PBEsol+SOC predicts that ScRhNi2 in P4/mmm has a net moment per formula unit of 0.77 μB.

GGA-PBEsol gives PtNi8 in I4/mmm a total magnetic moment of 5.55 μB per formula unit.